| formula | symmetry | method | remark | net moment per formula unit [μB] |
|---|---|---|---|---|
| KBF4 | Cc | DFT (PBE) | - | 0.00 |
| Lu3ScO6 (lutetium scandium oxide) | R-3 | hybrid DFT (HSE06) | - | 0.00 |
| LaSc2S4 (lanthanum scandium sulfide) | Cmcm | DFT (r2SCAN) | - | 0.00 |
| PtCo3SnS2 | R-3m | DFT (PBEsol) | another spin order may be lower | 2.66 |
| Pa2Fe3Co | P63/mmc | DFT (r2SCAN) | - | 5.91 |
| Co3Si4 (cobalt silicide) | C2/m | DFT (r2SCAN) | - | 0.00 |
| CoPtCu4 | P-3m1 | BEEF-vdW | another spin order may be lower | 1.51 |
| ReSeTe | P-6m2 | DFT (PBE) | - | 0.33 |
| AlPS4 | I-4 | optB86b-vdW | - | 0.00 |
| Cd5Zr2S4Cl10 | P2 | HSE06+D3 | - | 0.00 |
| Ba2MgF6 (barium magnesium fluoride) | I4/mmm | r2SCAN0 | - | 0.00 |
| Bi3AlO6 (bismuth aluminum oxide) | R3 | r2SCAN+D4 | - | 0.00 |
| Li2CaSn2Te4 (lithium calcium tin telluride) | R-3m | r2SCAN+rVV10 | - | 0.00 |
| half-Heusler HoNiBi | - | PBEsol+SOC | other calculations of this phase find no net moment | 3.70 |
| Ba5Mn3As2F10 | P4mm | r2SCAN+U | - | 5.0 |
| BaCoSO | Cmcm | DFT (PBE) | other calculations of this phase find no net moment | 3.00 |